Sr2PbTiO6 in P2_1/c by r2SCAN -> unit-cell volume 265.2 Å³, number of formula units Z 2
VCo3Be2 in P-3m1 by r2SCAN -> conventional cell volume 115.7 Å³, number of formula units Z 2